compound & space group & theory & result \\
\hline
triclinic C6H14N4O4S2 & P-1, no. 2 & r²SCAN+D3(BJ) & volume of the unit cell (Z = 1) 300.7 Å³ \\
L21 Ru2MnGa & - & revPBE+D3 & volume of the unit cell (Z = 4) 206.7 Å³ \\
trigonal Ga3AlN4 & P3m1, no. 156 & r²SCAN & volume of the unit cell (8 atoms) 89.06 Å³ \\
tetragonal Ca3SnTe4 & I4/mmm, no. 139 & r²SCAN+rVV10 & volume of the unit cell 513.0 Å³; number of formula units Z 2 \\
Ga4C2SSe & I-4 & r²SCAN & volume of the unit cell 262.7 Å³; number of atoms in the cell 16 \\
HfTaSi2C4 & P3m1 & HSE & volume of the unit cell 101.0 Å³; number of atoms in the cell 8 \\
orthorhombic TiNbGe2 & Cmmm, no. 65 & r²SCAN & volume of the unit cell (8 atoms) 131.2 Å³; volume per atom 16.40 Å³ \\
tetragonal Cd5S4Se & I4/m, no. 87 & vdW-DF-C09 & volume of the unit cell 410.9 Å³; number of formula units Z 2 \\
tetragonal Rh3Al2Sn & P4/mmm, no. 123 & r²SCAN & volume of the unit cell 86.70 Å³; number of formula units Z 1 \\
Pt2GaGeSe8 & C2/m & r²SCAN+D4 & volume of the unit cell (48 atoms) 1121 Å³ \\
cubic SiPt & Pm-3m, no. 221 & rev-vdW-DF2 & volume of the unit cell (Z = 1) 29.06 Å³ \\
tetragonal SrNi2Ge2 & I4/mmm, no. 139 & GGA-PBE & volume of the unit cell 182.6 Å³; number of atoms in the cell 10 \\